First-principles data

formula, symmetry, method, result
Sn2Sc2Y2O, No. 139, r²SCAN, local magnetic moment on Y 0.16 μB; local magnetic moment on Sc 0.16 μB; local magnetic moment on Sn -0.04 μB
MnCu4S4, No. 121, r²SCAN, local magnetic moment on Mn 3.44 μB; local magnetic moment on S -0.06 μB
AlTiFe2, No. 123, r²SCAN, local magnetic moment on Fe 2.08 μB; local magnetic moment on Ti -0.85 μB; local magnetic moment on Al -0.10 μB
Hf3Zr3FeTe2, P-62m, r²SCAN, local magnetic moment on Zr 0.05 μB; local magnetic moment on Fe 1.60 μB
GaPt6Mn, No. 123, r²SCAN, local magnetic moment on Mn 4.09 μB
Cr2FePbF8, No. 2, r²SCAN+U, local magnetic moment on Fe -3.48 μB; local magnetic moment on Cr 3.05 μB
GaRhRuNb, No. 216, r²SCAN, local magnetic moment on Nb 0.11 μB; local magnetic moment on Ru 0.35 μB; local magnetic moment on Rh 0.42 μB
GaFe2Y, No. 51, r²SCAN, local magnetic moment on Y -0.18 μB; local magnetic moment on Ga -0.07 μB
MoAlCa2O6, No. 14, r²SCAN+U, local magnetic moment on Mo 0.53 μB
Pu3CdRb4O12, No. 229, r²SCAN, local magnetic moment on Pu 1.99 μB
ZnRh4Ni, No. 12, r²SCAN, local magnetic moment on Ni 0.66 μB
Ni12FeSb3, No. 123, r²SCAN, local magnetic moment on Fe 3.24 μB
BaPuB2O6, No. 148, r²SCAN, local magnetic moment on Pu 3.61 μB
NiCuK2F6, No. 123, r²SCAN+U, local magnetic moment on Cu -0.75 μB; local magnetic moment on Ni 1.75 μB
MnK3Rb3Br8, No. 166, r²SCAN+U+rVV10, local magnetic moment on Mn 4.61 μB
Fe10ScY, No. 47, r²SCAN, local magnetic moment on Y -0.37 μB; local magnetic moment on Sc -0.53 μB